DFT results

Rb2KSn2Cl7 (#12) | r2SCAN+rVV10 | energy separation between the two highest valence bands 0.51 eV
VNi (#141) | PBEsol | lowest zone-centre optic mode frequency (negative when imaginary) 183.8 1/cm
Mg2GaPN4 (#31), H_i defect | HSE06 | trap level Et − Ev (−/+) 2.78 eV | trap depth Ec − Et (−/+) 1.27 eV
Y2CrSbO7 (#74) | HSE06 | formation energy -2.8 eV/atom